{"compound": "La2PbI2", "space_group": "P-3m1", "system": "freestanding sheet, 1-layer-thick film", "method": "r2SCAN+rVV10", "cleavage energy [J/m^2]": 0.2}
{"compound": "1T-SnS2", "system": "freestanding sheet, 3 ML", "method": "rev-vdW-DF2", "cleavage energy [J/m^2]": 0.3}
{"compound": "SbInSeTe2", "space_group": "R3m", "system": "freestanding sheet, 1-layer-thick film", "method": "r2SCAN+D3(BJ)", "cleavage energy [J/m^2]": 0.3}
{"compound": "PtSe2", "space_group": "R-3m", "system": "freestanding sheet, 3 ML", "method": "r2SCAN+D3(BJ)", "cleavage energy [J/m^2]": 0.4}
{"compound": "SnGeS2Se2", "space_group": "Cm", "system": "freestanding sheet, 2 ML", "method": "r2SCAN+D3(BJ)", "cleavage energy [J/m^2]": 0.3}
{"compound": "Zr3TaS8", "space_group": "R-3m", "system": "sheet, 2 layers", "method": "r2SCAN+D3(BJ)-ATM", "cleavage energy [J/m^2]": 0.3}
{"compound": "InGa5Se2S4", "space_group": "Cm", "system": "freestanding sheet, 2 ML", "method": "r2SCAN+D3(BJ)", "cleavage energy [J/m^2]": 0.3}
{"compound": "Ti2Sn3S4Se6", "space_group": "Cm", "system": "freestanding sheet, 2 ML", "method": "r2SCAN+D3(BJ)", "cleavage energy [J/m^2]": 0.3}
{"compound": "Mo2S2SeTe", "space_group": "Pm", "system": "freestanding sheet, 1-layer-thick film", "method": "rVV10", "cleavage energy [J/m^2]": 0.5}
{"compound": "GaCl", "space_group": "C2/m", "system": "sheet, 2 layers", "method": "HSE06+D3", "cleavage energy [J/m^2]": 0.1}
{"compound": "ordered PtSe1.5Te0.5", "space_group": "Pm", "system": "freestanding sheet, 3 ML", "method": "rVV10", "cleavage energy [J/m^2]": 0.6}
{"compound": "In3Ga3SeTe5", "space_group": "Cm", "system": "freestanding sheet, 2 ML", "method": "rVV10", "cleavage energy [J/m^2]": 0.4}
{"compound": "Hf2SnSe6", "space_group": "C2/m", "system": "freestanding sheet, 2 ML", "method": "rVV10", "cleavage energy [J/m^2]": 0.4}
{"compound": "ZrSnSe4", "space_group": "P2/c", "system": "sheet, 1 layer", "method": "HSE06+D3", "cleavage energy [J/m^2]": 0.2}
{"compound": "NaAlP2Se6", "space_group": "C2", "system": "freestanding sheet, 3 ML", "method": "r2SCAN+rVV10", "cleavage energy [J/m^2]": 0.3}
{"compound": "Y2CBr2", "space_group": "R-3m", "system": "freestanding sheet, 3 ML", "method": "PET-OMAD-S+D3(BJ) (machine-learned potential)", "cleavage energy [J/m^2]": 0.5}